* HfZrO4 in P-4m2: HSE06 hybrid DFT electronic permittivity 4.59, refractive index 2.14, birefringence 0.102, reflectance below the gap 0.132, electronic polarisability 8.74 Å³ per formula unit
* ordered Mg0.75Hg0.25Te in P-43m: r2SCAN+SOC valence split off energy 0.80 eV, valence spin splitting 0.00 meV, conduction spin splitting 0.00 meV
* Hf2CuAl3 in P63/mmc: r2SCAN meta-GGA volume 16.4 Å³ per atom
* HfV6Mn2 in C2/m: PET-OMat-S (machine-learned potential) lowest optical phonon at the zone centre (negative if imaginary) 79.63 cm⁻¹
* BaPd2In in Pnma, (110) facet: r2SCAN meta-GGA work function 3.19 eV
* B2CS in I-42d: r2SCAN meta-GGA rms displacement along one axis at 298 K (B) 0.057 Å, rms displacement along one axis at 298 K (C) 0.052 Å, rms displacement along one axis at 298 K (S) 0.047 Å
* Ca8Mg2In in Imm2: r2SCAN meta-GGA electrons per atom (filled shells, In 5s) 1.7, band centre from the Fermi level (filled shells, In 5s) -5.17 eV, electrons per atom (filled shells, In 5p) 4.0, band centre from the Fermi level (filled shells, In 5p) -1.13 eV
* Ag3VO4 in C2/c, (31-2) facet, top layer O, then 2 O: r2SCAN meta-GGA surface energy 0.45 J/m²
* KAcSnO4 in I4mm, 119Sn Mössbauer spectrum: r2SCAN meta-GGA isomer shift against CaSnO3 or SnO2 (Sn) 0.17 mm/s, quadrupole splitting (Sn) 0.68 mm/s, field gradient Vzz (Sn) -8.16 ×10²¹ V/m², field gradient's asymmetry (Sn) 0.00
* defect chalcopyrite CdGa2S4 in I-4: r2SCAN meta-GGA density 3.95 g/cm³, energy above competing phases -30 meV/atom, cohesive energy 3.50 eV/atom; vs measured: density = 4.03 g/cm³ (defect chalcopyrite)
* Ta9VO25 in I-4, hydrogen interstitial defect, Δμ at the growth limit of lowest defect ΔHf: r2SCAN with HSE06 band edges (remark: further charges may be stable) formation energy with Fermi level in mid gap -0.43 eV
* V3MoRu2 in Cmmm: r2SCAN meta-GGA permittivity at 633 nm (ε1) 4.9, permittivity at 633 nm (ε2) 36
* Na2CaGeCl6 in R3, ε_biax = -2.25% in the (0001) plane, all other strains zero: WC calculated band gap 3.97 eV
* MnCo2NiN in P4/mmm: r2SCAN meta-GGA colour CIELAB (L*) 78, colour CIELAB (a*) -1, colour CIELAB (b*) 3, colour CIELAB (C*) 3
* CrGa in Pm-3m, +0.8% axial strain in the [111] direction: r2SCAN meta-GGA density of states within about 0.4 eV of the Fermi level 0.356 states/eV per atom, largest spin moment on one atom 3.669 μB, energy relative to the unstrained cell 0.528 meV/atom, uniaxial stress, positive in tension 1.482 GPa
* BaNi9P5 in P63/mmc: r2SCAN meta-GGA colour CIELAB (L*) 77, colour CIELAB (a*) 0.00, colour CIELAB (b*) 6, colour CIELAB (C*) 6